First-principles data

DFT-PBEsol gives MnFeCoPt (space group Amm2, No. 38) (remark: another spin order may be lower) a magnetic moment of 8.84 μB per formula unit. DFT-r2SCAN predicts that Ni3Cu (space group P4/mmm, No. 123) has a net moment of 0.00 μB/formula unit. DFT-r2SCAN predicts that TiRhIrAl (space group F-43m) has a net moment of 0.83 μB/formula unit. r²SCAN+rVV10 gives AgPSe (space group Pnma, No. 62) a magnetic moment of 0.00 μB per formula unit. r²SCAN+rVV10 gives Sr3Ru(CN)4 (space group Cm) a net magnetic moment of 0.00 μB/formula unit. r²SCAN+rVV10 predicts that Al3NTe3 (space group Imm2, No. 44) has a total spin moment of 0.00 μB per formula unit. r²SCAN+rVV10 predicts that HfNbONS2 (space group R3m, No. 160) has a magnetic moment of 0.00 μB/formula unit. DFT-r2SCAN predicts that Gd3InO6 (space group R-3, No. 148) has a magnetic moment of 0.00 μB per formula unit. DFT-r2SCAN gives CsCl-type TiFe a net magnetic moment of 0.00 μB per formula unit. r²SCAN+U predicts that Mn5O8 (space group C2/m, No. 12) has a net magnetic moment of 0.00 μB/formula unit. DFT-r2SCAN gives Ru2Si (space group Pnma, No. 62) a magnetic moment of 0.00 μB per formula unit. DFT (LDA) gives MnCoNi2Te8 (space group C2/m, No. 12) (remark: not the ground state) a total spin moment of 2.46 μB per formula unit. DFT-r2SCAN gives Ta3Ni4 (space group I4/mmm, No. 139) a total spin moment of 0.00 μB per formula unit. DFT-PBEsol gives Ru2Rh2Co3 (space group Cm) (remark: another spin order may be lower) a total spin moment per formula unit of 5.54 μB. DFT-HSE06 gives Fe2Pt7 (space group Fmmm, No. 69) (remark: another spin order may be lower) a total magnetic moment of 10.13 μB per formula unit. r²SCAN+rVV10 gives TlCdPuCl6 (space group P-31c, No. 163) a total magnetic moment per formula unit of 5.00 μB. r²SCAN+rVV10 predicts that La2Ni2Te (space group P-6m2, No. 187) has a magnetic moment per formula unit of 0.00 μB. BLYP predicts that L21 Co2MnGe has a magnetic moment per formula unit of 5.0 μB. DFT-r2SCAN gives AlTi2Nb26S48 (space group P-31m) (remark: the magnetic order is undecided) a net moment m per formula unit of 1.77 Bohr magnetons. r²SCAN+rVV10 gives GdAg14Cd6GaSn6Te14Se14 (space group P1, No. 1) (remark: the magnetic order is undecided) a net magnetic moment of 7.00 μB per formula unit. HSEsol gives RbAs (space group P212121, No. 19) a total magnetic moment of 0.00 μB/formula unit. DFT-r2SCAN gives Fe2IrPt2 (space group Immm, No. 71) a total spin moment per formula unit of 0.00 μB. DFT-r2SCAN gives SmGeO (space group R-3m, No. 166) (remark: 4f moments left out) a net magnetic moment of 0.00 μB/formula unit. HSEsol predicts that MgCdBr4 (space group R-3m, No. 166) has a total magnetic moment per formula unit of 0.00 μB.